DFT results

Crystal, Space group, Method, Result
CoMn7, Im-3m, r²SCAN, mean net atomic charge of Mn from Bader analysis 0.07 e; mean net atomic charge of Co from Bader analysis -0.50 e
gallium(III) phosphate, I-4, r²SCAN, mean net atomic charge of Ga from Bader analysis 2.07 e; mean net atomic charge of P from Bader analysis 3.91 e; mean net atomic charge of O from Bader analysis -1.49 e
Rb3TlU2Te6, C2/m, r²SCAN+rVV10, mean net atomic charge of Rb from Bader analysis 0.78 e; mean net atomic charge of Tl from Bader analysis 0.43 e; mean net atomic charge of U from Bader analysis 1.79 e; mean net atomic charge of Te from Bader analysis -1.06 e
BiPd4BaAs2, P4/mmm, r²SCAN, mean net atomic charge of Ba from Bader analysis 1.38 e; mean net atomic charge of Pd from Bader analysis -0.28 e; mean net atomic charge of Bi from Bader analysis 0.53 e; mean net atomic charge of As from Bader analysis -0.40 e
CdMgGe2P4, I-4, r²SCAN, mean net atomic charge of Mg from Bader analysis 1.62 e; mean net atomic charge of Cd from Bader analysis 0.63 e; mean net atomic charge of Ge from Bader analysis 0.79 e; mean net atomic charge of P from Bader analysis -0.95 e
TlCsSbF5, Cmcm, r²SCAN, mean net atomic charge of Cs from Bader analysis 0.92 e; mean net atomic charge of Tl from Bader analysis 0.90 e; mean net atomic charge of Sb from Bader analysis 2.17 e; mean net atomic charge of F from Bader analysis -0.80 e
Ce3ZnAlS7, P63, r²SCAN, mean net atomic charge of Ce from Bader analysis 1.94 e; mean net atomic charge of Zn from Bader analysis 0.78 e; mean net atomic charge of Al from Bader analysis 2.35 e; mean net atomic charge of S from Bader analysis -1.28 e
AlGaCu, P42/mmc, r²SCAN, mean net atomic charge of Cu from Bader analysis -1.65 e; mean net atomic charge of Ga from Bader analysis 0.07 e; mean net atomic charge of Al from Bader analysis 1.58 e